Computed values

DFT (r2SCAN) gives Ti2Ta3W (P-1) an elastic stiffness C45 of 4.0 GPa, an elastic stiffness C46 of -3.1 GPa and an elastic stiffness C56 of -6.0 GPa.
DFT (r2SCAN) predicts that intermetallic TiPd5Pt6 (Immm) has an average volume per atom of 15.0 Å³/atom.
r2SCAN+rVV10 shifted to the HSE06 gap predicts that C3H8O6P2Zn (P21/c) has a direct absorption edge (α = 1 μm⁻¹) of 7.18 eV, a computed onset–gap separation (E_onset − E_gap) of 0.11 eV, a direct absorption edge (α = 10 μm⁻¹) of 8.08 eV, a direct absorption coefficient at 589 nm of 0.00 per μm and an ideal solar conversion efficiency of a 0.5 micron thick PV cell without phonon-assisted absorption of 0.0 %.
r2SCAN+rVV10 predicts that monoclinic Nb6C5(021) grown on cubic ScAl3(110) has a separation work of 2.80 J/m², a minimum interfacial distance of 2.13 Å and a work function of Nb6C5 minus that of ScAl3 of -0.158 eV.
hybrid DFT (HSE06) predicts that a random solid solution of Sc0.5Y0.5VO4 (I41/amd) has a computed energy band gap of 4.29 eV.
HSE06 + SOC gives electrons in Cu2InBSe4 (I-4) a S (600 K, doping 1e+18 cm⁻³) of -339 μV K⁻¹, a S (600 K, doping 1e+19 cm⁻³) of -160 μV K⁻¹ and a S (600 K, doping 1e+20 cm⁻³) of -63 μV K⁻¹.
r2SCAN+rVV10 gives yttrium platinum antimonide (Y5PtSb2) (Pnma) a bulk modulus of 69 GPa.
r2SCAN+U predicts that calcium manganese fluoride (CaMnF6) (Fm-3m) has a rate of change of the band gap with pressure of 36.9 meV/GPa, a computed hydrostatic deformation potential of the gap (dE_g/dlnV) of -2.38 eV, a computed aV (lowest direct gap) of -2.38 eV, a logarithmic volume derivative of the magnetic moment of 0.11 and a bulk modulus under hydrostatic loading of 64.4 GPa.
HSE12s gives Cu (Fm-3m) a mean density of states in a window of roughly ±0.4 eV centred on EF of 0.224 states/eV per atom.
r2SCAN + SOC predicts that hole-type charge carriers in BaTiTeO6 (P312) has a S (900 K, doping 1e+18 cm⁻³) of 830 μV K⁻¹, a S (900 K, doping 1e+19 cm⁻³) of 632 μV K⁻¹, a S (900 K, doping 1e+20 cm⁻³) of 434 μV K⁻¹ and a S (900 K, doping 1e+21 cm⁻³) of 237 μV K⁻¹.
DD-RSH-CAM predicts that phosphorus-site silicon (Si_P) in barium phosphide (BaP10) (Cmc21) (at (0, 0.41, 0.22), Wyckoff 4a) (remark: further charges may be stable) has an E(0/1+) - E_VBM of 0.80 eV, an E_CBM - E(0/1+) of 1.24 eV, an E(1-/0) - E_VBM of 0.96 eV and an E_CBM - E(1-/0) of 1.07 eV.
DFT (r2SCAN) gives strontium magnesium platinum oxide (Sr3MgPtO6) (R-3c) (at a temperature of 600 K) a frequency at 50% cumulative lattice thermal conductivity for 100 nm grains of 80 cm-1 and a frequency at 90% cumulative lattice thermal conductivity for 100 nm grains of 266 cm-1.